First-principles data

optB88-vdW predicts that CuPt-ordered In₂SbAs has a unit-cell volume (hexagonal axes) of 393.8 Å³ and a number of formula units Z of 3.

PBEsol gives LuP2O4Cl [P4/mmm] a unit-cell volume of 98.51 Å³ and a number of atoms in the cell of 8.

r2SCAN+U gives Mn₅(AsF₆)₂F₁₈ [P1̄] a volume of the conventional unit cell (37 atoms) of 447.0 Å³.

r2SCANh predicts that Zr₄Mo₇O₂₈(SO₄) [P1] has a conventional cell volume (Z = 1) of 572.9 Å³.

r2SCAN predicts that D019 YAl3 [P63/mmc] has a unit cell volume of 157.0 Å³ and a number of formula units Z of 2.

r2SCAN gives Cu₂Au₄Al [I4/mmm] a unit cell volume (14 atoms) of 229.2 Å³.

PBEsol predicts that Hf₄TiZn₅ [P4/mmm] has a cell volume V of 168.0 Å³ and a number of formula units Z of 1.

LDA gives Ti₂SiGe [P6̄m2] a cell volume of 65.90 Å³ and a number of formula units Z of 1.

PBE gives LaMnC₂ [P4₁] a cell volume V of 229.0 Å³ and a number of formula units Z of 4.

PET-OMat-S (machine-learned potential) gives ordered Ge₀.₅Si₀.₅O₂ [P2₁] a unit cell volume (12 atoms) of 185.5 Å³ and a volume per atom of 15.46 Å³.

r2SCAN gives Ga₃Al₃P₂Sb₄ [P3m1] a unit-cell volume (Z = 1) of 313.3 Å³ and a volume per atom of 26.11 Å³.

SevenNet-l3i5+D3(BJ) (machine-learned potential) gives GeSbS₃ [R3̄] a volume of the conventional unit cell (hexagonal axes, Z = 6) of 682.9 Å³.

r2SCAN gives Cu₃OF₅ [P1̄] a volume of the conventional unit cell of 199.1 Å³, a number of formula units Z of 2 and a volume per atom of 11.06 Å³.

PBEsol predicts that MnFePtNi [P4mm] has a volume of the unit cell (Z = 1) of 50.35 Å³.

PBEsol gives Mg₂CdY₃Cu₃ [Amm2] a unit cell volume of 367.1 Å³ and a number of atoms in the cell of 18.

PET-MAD-S 1.6 (machine-learned potential) predicts that rock-salt niobium monocarbide has a unit-cell volume (Z = 4) of 91.14 Å³.

r2SCAN gives Na₂CuMnS₄ [C2] a cell volume V (Z = 2) of 337.1 Å³.

r2SCAN-L predicts that Cs₂Hg₃I₈ [Cm] has a unit cell volume (26 atoms) of 1244 Å³.

r2SCAN gives Pb₄AsI₅ [C2/m] a unit cell volume (20 atoms) of 805.3 Å³ and a volume per atom of 40.27 Å³.

HSE06 predicts that CsNaTe [P4/nmm] has a conventional cell volume (Z = 2) of 244.2 Å³ and a volume per atom of 40.71 Å³.

optPBE-vdW gives Hg₄PbSe₄Te [Imm2] a cell volume (20 atoms) of 687.4 Å³.

LAK gives Sc₂InY₂N₅ [R3̄m] a cell volume V (hexagonal axes) of 398.0 Å³, a number of formula units Z of 3 and a volume per atom of 13.27 Å³.

r2SCAN predicts that Cu₃Ta₂O₈ [P1̄] has a volume of the unit cell of 150.0 Å³ and a number of atoms in the cell of 13.

r2SCAN predicts that Co3Ni2Si10 [C2/m] has a volume of the unit cell of 378.4 Å³ and a number of atoms in the cell of 30.

PBEsol gives SbVO₄ [Cmc2₁] a volume of the unit cell (Z = 4) of 298.5 Å³ and a volume per atom of 12.44 Å³.

PET-OMat-S (machine-learned potential) predicts that Ga₂Al₂AsSb₃ [Cm] has a volume of the unit cell of 454.9 Å³ and a number of formula units Z of 2.

AM05 predicts that ordered CsI₀.₅Br₀.₅ [P4/mmm] has a unit cell volume of 177.7 Å³ and a number of atoms in the cell of 4.

LAK predicts that LiMg4GaP4 [C2/m] has a cell volume V of 771.6 Å³, a number of atoms in the cell of 40 and a volume per atom of 19.29 Å³.

PBEsol predicts that Ni2AgCu [Fm-3m] has a cell volume of 195.6 Å³ and a number of formula units Z of 4.

SCAN predicts that Sn (tin) [Pm3̄m] has a cell volume (1 atom) of 28.40 Å³.

r2SCAN gives ZnAl2SnN4 [I-4] a cell volume V (16 atoms) of 189.0 Å³.

r2SCAN predicts that Ni3Ag2PtCu9 [Cm] (remark: doubtful) has a unit-cell volume (Z = 2) of 374.0 Å³.